Computed values

HSE06 run on CaMgAl4 [F-43m, no. 216], yttrium incorporated on the calcium sublattice, 1 of 8 replaced (remark: doubtful: it includes the strain energy of another functional's geometry) finished: ΔE_sub = -0.85 eV